DFT results

| Compound | Space group | Method | Result |
|---|---|---|---|
| Ca2Zn2SeTe3 | #8 | GGA-PBEsol | conventional cell volume (16 atoms) 459.5 Å³ |
| TiNb6Ga | #38 | r²SCAN | conventional cell volume 280.6 Å³; number of formula units Z 2 |
| Hf2ZrNbO8 | #21 | r²SCAN | conventional cell volume (Z = 2) 331.3 Å³; volume per atom 13.80 Å³ |
| In4Te3 | #166 | r²SCAN | conventional cell volume (hexagonal axes) 644.6 Å³; number of atoms in the cell 21 |
| Hf2MoCN2 | #44 | GGA-PBE | conventional cell volume (12 atoms) 137.7 Å³ |
| NbO2 | #194 | r²SCAN | conventional cell volume 76.32 Å³; number of atoms in the cell 6; volume per atom 12.72 Å³ |
| Li3Y2ScS3Te3 | #157 | PET-MAD-S 1.6 (machine-learned potential) | conventional cell volume (12 atoms) 308.3 Å³ |
| N2S3Cl2 | #4 | r²SCAN+rVV10 | conventional cell volume (14 atoms) 301.1 Å³; volume per atom 21.51 Å³ |
| Mg6GaAl | #123 | r²SCAN | conventional cell volume (8 atoms) 162.1 Å³ |
| EuMoO4 | #88 | r²SCANh | conventional cell volume (Z = 4) 339.4 Å³ |
| B1 TiC | - | vdW-DF-cx | conventional cell volume (8 atoms) 80.16 Å³ |
| SrSc2TiS6 | #12 | r²SCAN | conventional cell volume 484.2 Å³; number of atoms in the cell 20 |
| InBr | #63 | GGA-PBEsol | conventional cell volume (Z = 4) 242.0 Å³ |
| SmScP2 | #166 | GGA-PBEsol | conventional cell volume (hexagonal axes) 248.6 Å³; number of atoms in the cell 12 |
| CdThF6 | #12 | r²SCAN | conventional cell volume (32 atoms) 406.7 Å³ |
| CoCuSn6 | R-3 | r²SCAN | conventional cell volume (hexagonal axes) 554.1 Å³; number of atoms in the cell 24; volume per atom 23.09 Å³ |